Computed values

With the study of adsorption in BEEF-vdW (on RPBE's structures), we obtain for MoPt2-type WPt2 (110) a BEEF-vdW ensemble uncertainty in the H adsorption energy of 0.09 eV.